First-principles data

Task: estimate the r2SCAN meta-GGA result for Ba₃Al₄O₉ (P1̄).
Answer: Ba RMS displacement per axis at 298 K 0.093 Å, Al RMS displacement per axis at 298 K 0.078 Å and O RMS displacement per axis at 298 K 0.101 Å

Task: estimate the r2SCAN meta-GGA result for marcasite FeS₂ (Pnnm).
Answer: Fe RMS displacement per axis at 298 K 0.050 Å and S RMS displacement per axis at 298 K 0.056 Å

Q: What does r2SCAN+rVV10 give for Ba5Bi3O (I4/mcm)?
A: The Ba RMS displacement per axis at 298 K is 0.127 Å, the Bi RMS displacement per axis at 298 K is 0.116 Å and the O RMS displacement per axis at 298 K is 0.118 Å.

Q: What does r2SCAN meta-GGA give for Cs2S2O3·H2O (C2/m)?
A: The Cs RMS displacement per axis at 298 K is 0.160 Å, the H RMS displacement per axis at 298 K is 0.229 Å, the S RMS displacement per axis at 298 K is 0.145 Å and the O RMS displacement per axis at 298 K is 0.177 Å.

Task: estimate the r2SCAN meta-GGA result for Tl2SrO4 (Pnma).
Answer: Tl RMS displacement per axis at 298 K 0.077 Å, Sr RMS displacement per axis at 298 K 0.084 Å and O RMS displacement per axis at 298 K 0.093 Å

Task: estimate the r2SCAN meta-GGA result for double perovskite Sr₂DySbO₆.
Answer: Sr RMS displacement per axis at 298 K 0.086 Å, Dy RMS displacement per axis at 298 K 0.060 Å, Sb RMS displacement per axis at 298 K 0.052 Å and O RMS displacement per axis at 298 K 0.089 Å

Q: What does r2SCAN meta-GGA give for Mo₆Ni₆C (Fd3̄m)?
A: The Mo RMS displacement per axis at 298 K is 0.060 Å, the Ni RMS displacement per axis at 298 K is 0.061 Å and the C RMS displacement per axis at 298 K is 0.065 Å.

Task: estimate the r2SCAN meta-GGA result for BaCa3F8 (Pm-3m).
Answer: Ba RMS displacement per axis at 298 K 0.081 Å, Ca RMS displacement per axis at 298 K 0.087 Å and F RMS displacement per axis at 298 K 0.108 Å

Q: What does r2SCAN meta-GGA give for Ca₆FeN₅ (P6₃/mcm)?
A: The Ca RMS displacement per axis at 298 K is 0.090 Å, the Fe RMS displacement per axis at 298 K is 0.076 Å and the N RMS displacement per axis at 298 K is 0.099 Å.

Q: What does r2SCAN meta-GGA give for AgCuAl₂S₄ (I4̄2m)?
A: The Ag RMS displacement per axis at 298 K is 0.147 Å, the Cu RMS displacement per axis at 298 K is 0.132 Å, the Al RMS displacement per axis at 298 K is 0.094 Å and the S RMS displacement per axis at 298 K is 0.098 Å.

Q: What does r2SCAN+U give for CrSn(PO₄)₂ (P2₁/m)?
A: The Cr RMS displacement per axis at 298 K is 0.088 Å, the Sn RMS displacement per axis at 298 K is 0.074 Å, the P RMS displacement per axis at 298 K is 0.075 Å and the O RMS displacement per axis at 298 K is 0.096 Å.

Q: What does r2SCAN+U give for Li4FeSbO6 (C2)?
A: The Li RMS displacement per axis at 298 K is 0.135 Å, the Fe RMS displacement per axis at 298 K is 0.070 Å, the Sb RMS displacement per axis at 298 K is 0.060 Å and the O RMS displacement per axis at 298 K is 0.077 Å.

Task: estimate the r2SCAN meta-GGA result for CsCl-type CsAu.
Answer: Cs RMS displacement per axis at 298 K 0.177 Å and Au RMS displacement per axis at 298 K 0.203 Å

Q: What does r2SCAN meta-GGA give for La2OS2 (Cmc21)?
A: The La RMS displacement per axis at 298 K is 0.083 Å, the O RMS displacement per axis at 298 K is 0.099 Å and the S RMS displacement per axis at 298 K is 0.095 Å.

Task: estimate the r2SCAN+U result for NiCr₂O₄ (Ima2).
Answer: Ni RMS displacement per axis at 298 K 0.070 Å, Cr RMS displacement per axis at 298 K 0.059 Å and O RMS displacement per axis at 298 K 0.070 Å

Task: estimate the r2SCAN meta-GGA result for SrHgO₂ (R3̄m).
Answer: Sr RMS displacement per axis at 298 K 0.109 Å, Hg RMS displacement per axis at 298 K 0.117 Å and O RMS displacement per axis at 298 K 0.122 Å

Task: estimate the r2SCAN meta-GGA result for Ga7AlAs8 (F-43m).
Answer: Ga RMS displacement per axis at 298 K 0.092 Å, Al RMS displacement per axis at 298 K 0.090 Å and As RMS displacement per axis at 298 K 0.085 Å

Task: estimate the r2SCAN meta-GGA result for Nb₃Al₂C (P4₁32).
Answer: Nb RMS displacement per axis at 298 K 0.055 Å, Al RMS displacement per axis at 298 K 0.068 Å and C RMS displacement per axis at 298 K 0.065 Å

Task: estimate the r2SCAN+rVV10 result for SrSnSe₃ (Pnma).
Answer: Sr RMS displacement per axis at 298 K 0.110 Å, Sn RMS displacement per axis at 298 K 0.096 Å and Se RMS displacement per axis at 298 K 0.098 Å

Q: What does r2SCAN+U give for Ca₂YMoO₆ (P2₁/c)?
A: The Ca RMS displacement per axis at 298 K is 0.090 Å, the Y RMS displacement per axis at 298 K is 0.067 Å, the Mo RMS displacement per axis at 298 K is 0.058 Å and the O RMS displacement per axis at 298 K is 0.091 Å.

Task: estimate the r2SCAN+rVV10 result for KPrTe₄ (P4/nbm).
Answer: K RMS displacement per axis at 298 K 0.156 Å, Pr RMS displacement per axis at 298 K 0.111 Å and Te RMS displacement per axis at 298 K 0.122 Å

Q: What does r2SCAN meta-GGA give for Cu₃(OH)₂F₄ (P2₁/c)?
A: The Cu RMS displacement per axis at 298 K is 0.089 Å, the O RMS displacement per axis at 298 K is 0.090 Å, the H RMS displacement per axis at 298 K is 0.147 Å and the F RMS displacement per axis at 298 K is 0.117 Å.

Task: estimate the r2SCAN meta-GGA result for Na2SrV4O12 (P4/nbm).
Answer: Na RMS displacement per axis at 298 K 0.142 Å, Sr RMS displacement per axis at 298 K 0.092 Å, V RMS displacement per axis at 298 K 0.089 Å and O RMS displacement per axis at 298 K 0.116 Å

Q: What does r2SCAN+U give for cubic Ni₃B₇O₁₃I boracite?
A: The Ni RMS displacement per axis at 298 K is 0.102 Å, the B RMS displacement per axis at 298 K is 0.063 Å, the O RMS displacement per axis at 298 K is 0.062 Å and the I RMS displacement per axis at 298 K is 0.111 Å.